Computed values

| Compound | Space group | Theory | Result |
|---|---|---|---|
| C$_4$H$_{10}$BN$_3$ | P2$_1$/c | r2SCAN+rVV10 shifted to the HSE06 gap | long-wavelength refractive index 1.65; high-frequency relative permittivity 2.72; index of refraction at 589 nm 1.67; birefringence Δn at long wavelengths 0.094; birefringence at 589 nm 0.098; V$_d$ 42 |
| CoScTi | P$\bar{6}$2m | r2SCAN | formation enthalpy -0.2 eV per atom |